Crystal	Symmetry	experiment	Method	Theoretical density [g/cc]	Energy relative to the most stable decomposition products [meV atom⁻¹]
β-As2Te3	R-3m, rhombohedral	As2Te3 (C2/m): density = 6 g/cm³ (300 K)	r²SCAN+D4	6.20	19